Calculated properties

At the r2SCAN+U+rVV10 level, Co2ClF3 (space group P42/m) shows a unit cell volume of 641.8 Å³ and a number of atoms in the cell of 48.
At the DFT-PBE level, AuCu3-type ScIn3 (space group Pm-3m) shows a unit cell volume (Z = 1) of 92.80 Å³.